r2SCAN run on Mg3ZnO4 (P4/mmm) finished: conventional cell volume (8 atoms) = 75.05 Å³, volume per atom = 9.381 Å³
r2SCAN run on GdAu3 (Pmmn, #59) finished: conventional cell volume = 162.3 Å³, number of atoms in the cell = 8
r2SCAN run on ScPtSn (P-62c, #190) finished: conventional cell volume (18 atoms) = 350.1 Å³
EAM (force field) run on W (Im-3m, #229) finished: conventional cell volume = 31.70 Å³, number of atoms in the cell = 2, volume per atom = 15.85 Å³
r2SCAN run on MgSc2S3 (I4/mmm, #139) finished: conventional cell volume (Z = 2) = 212.4 Å³, volume per atom = 17.70 Å³
r2SCAN run on Pb3CdSe4 (P4/mmm, #123) finished: conventional cell volume (Z = 1) = 224.5 Å³
WC run on diamond-cubic Ge (Fd-3m, #227) finished: conventional cell volume = 188.0 Å³, number of atoms in the cell = 8, volume per atom = 23.50 Å³
PBEsol run on WC-type VN finished: conventional cell volume = 16.71 Å³, number of atoms in the cell = 2, volume per atom = 8.357 Å³
r2SCAN run on Sc3TiAs4 (Cmmm, #65) finished: conventional cell volume = 313.1 Å³, number of atoms in the cell = 16, volume per atom = 19.57 Å³
MACE-MPA-0 (machine-learned potential) run on TaNiCo4 (F-43m, #216) finished: conventional cell volume = 289.8 Å³, number of atoms in the cell = 24, volume per atom = 12.07 Å³
r2SCAN run on TaV2H (P63/mmc, #194) finished: conventional cell volume = 192.5 Å³, number of formula units Z = 4
PBEsol run on W3N2 (R-3c, #167) finished: conventional cell volume (hexagonal axes, 30 atoms) = 337.8 Å³, volume per atom = 11.26 Å³
r2SCAN run on Ag3BiF7 (Cm, #8) finished: conventional cell volume (Z = 2) = 344.5 Å³
r2SCANh run on RbTlRe2O8 (I-4, #82) finished: conventional cell volume (Z = 2) = 443.5 Å³, volume per atom = 18.48 Å³
r2SCAN run on Hf2TaNbGe2 (Immm, #71) finished: conventional cell volume = 218.9 Å³, number of formula units Z = 2, volume per atom = 18.24 Å³
PET-MAD-S 1.6 (machine-learned potential) run on BaLiTeF (P4/nmm, #129) finished: conventional cell volume (8 atoms) = 197.7 Å³